Formula	Symmetry	System	Functional	Remark	E_vac − E_VBM [eV]
TiGeVO6(110)	P4_2nm	terminated by 3 O, with Ti2Ge2V2O6 beneath, from the bulk band edges	r2SCAN+U	-	6.96
MnS2	P-3m1	sheet, 3 layers	HSE06	-	6.05
CaFe2O4-type SrY2O4(100)	-	terminated by half a layer of Sr, with O, O, Y2O, O, O, Y2O, O, O, 2 Sr and O beneath, from the bulk band edges	HSE06	-	4.86
Sr2YInS5(100)	Cmc2_1	Sr2YInS5-terminated, with Sr2YInS5 beneath, from the bulk band edges	HSE06	-	5.66
ScTlGeCl6(11-20)	P312	13.4 Å slab	HSEsol	-	7.41
BaSb2F8(11-1)	C2/m	F-terminated, with 2 F beneath, from the bulk band edges	r2SCAN+rVV10	-	7.14
Mg2TaN3(20-1)	C2/c	Mg2TaN3-terminated, with Mg2TaN3 beneath, from the bulk band edges	HSE06	-	5.18
AgCuAl2Te4(102)	I-4	AgCuAl2Te3-terminated, with Te beneath, from the bulk band edges	HSE06	-	5.55
RbNTeO3F4(100)	P-1	O-terminated, with O, half a layer of N2F4 and Rb beneath, from the bulk band edges	r2SCAN	-	8.04
WMoS3Se	-	2D sheet, uniaxial strain ε_yy = +2%, y in-plane and ⊥ shortest lattice vector	WC	doubtful	5.88
half-Heusler HfRhSb	F-43m	(110) surface, ending in HfRhSb over HfRhSb, from the bulk band edges	r2SCAN	-	4.26
Na3Mn2SbO6(10-1)	C2/m	O-terminated, with Na3Mn2SbO4 beneath, from the bulk band edges	r2SCAN+U	-	4.00